Calculated properties

When Pb4MgSe5 in R-3m is calculated with r²SCAN+rVV10, the mean atomic volume is 27 Å³/atom.